Calculated properties

We ran r²SCAN on Ca6AlSi2 (space group No. 71) and found that its mean Bader charge (Ca) is 1.23 e, its mean Bader charge (Al) is -2.47 e and its mean Bader charge (Si) is -2.18 e.
We ran vdW-DF-cx on rock-salt gallium telluride (space group No. 225) (+1.5% strain applied along the [001] axis) and found that its density of states within about 0.2 eV of the Fermi level is 0.426 states/eV per atom, its mean Fermi velocity is 10.67 10⁵ m/s, its energy relative to the unstrained cell is 1.062 meV/atom and its uniaxial stress, positive in tension is 0.839 GPa.
We ran r2SCAN+rVV10 on C10H6CuN4O4 (space group P21/c) and found that its electrons per atom (filled shells, Cu 3d) is 9.2, its band centre from the valence band top (filled shells, Cu 3d) is -2.29 eV, its electrons per atom (filled shells, C 2p) is 2.2, its band centre from the valence band top (filled shells, C 2p) is -5.71 eV, its electrons per atom (filled shells, O 2p) is 4.7 and its band centre from the valence band top (filled shells, O 2p) is -3.79 eV.
We ran HSE06 on RuNiCuAl3 (space group P4mm) and found that its lowest optical phonon at the zone centre (negative if imaginary) is 121.0 cm⁻¹.
When HfTi2Pd4Sb4 (space group No. 121) (absolute temperature 600 K) is calculated with r²SCAN, the frequency below which heat is carried (50%) is 40 cm-1 and the frequency below which heat is carried (90%) is 84 cm-1.
We ran r2SCAN+U on MnVO(PO4) (space group No. 2) and found that its bulk modulus is 90 GPa.
When YAu6In (space group No. 25) is calculated with r²SCAN, the electrons per atom (filled shells, Y 4d) is 2.2, the band centre from the Fermi level (filled shells, Y 4d) is -3.51 eV, the electrons per atom (filled shells, Au 5d) is 9.7, the band centre from the Fermi level (filled shells, Au 5d) is -4.75 eV, the electrons per atom (filled shells, In 5s) is 1.3 and the band centre from the Fermi level (filled shells, In 5s) is -6.30 eV.
We ran r²SCAN on the (001) surface plane of SmGdCrNiSi4 (space group No. 59) and found that its surface energy is 1.65 J/m2.